First-principles data

r²SCAN run on monoclinic Ti3GaC (No. 12) finished: conventional cell volume (Z = 4) = 284.0 Å³, volume per atom = 14.20 Å³
PBE run on rhombohedral In2Ga2AlAs5 (No. 160) finished: volume of the conventional unit cell (hexagonal axes, 30 atoms) = 780.4 Å³
r²SCAN run on orthorhombic MgYRh (No. 62) finished: cell volume V (12 atoms) = 246.6 Å³
HSEsol run on hexagonal Ba4Ge3S9Cl2 (No. 173) finished: unit cell volume (Z = 2) = 991.1 Å³
PBEsol+D3(BJ) run on tetragonal Ag2AlGaSe4 (No. 82) finished: cell volume V = 374.4 Å³, number of formula units Z = 2
PBEsol run on Ba2Mn4PbGe3 (Amm2) finished: cell volume = 424.3 Å³, number of atoms in the cell = 20
rev-vdW-DF2 run on AgInS (Ima2) (remark: doubtful: it relaxed to a cell whose proportions differ from the given one's by over 8%) finished: volume of the unit cell = 628.4 Å³, number of atoms in the cell = 24
r²SCAN run on rhombohedral TaNbC2 (No. 166) finished: unit-cell volume (hexagonal axes) = 134.2 Å³, number of formula units Z = 3
PBE run on rhombohedral ScF3 (No. 167) (remark: doubtful: the cell may not be fully relaxed) finished: conventional cell volume (hexagonal axes, 24 atoms) = 399.5 Å³, volume per atom = 16.65 Å³
PBEsol run on Pb2STe (R-3m) finished: volume of the unit cell (hexagonal axes) = 349.9 Å³, number of atoms in the cell = 12
MEAM (force field) run on L10 CoPt finished: unit cell volume = 27.01 Å³, number of atoms in the cell = 2
PBE run on tetragonal URhGa5 (No. 123) finished: cell volume V = 126.8 Å³, number of formula units Z = 1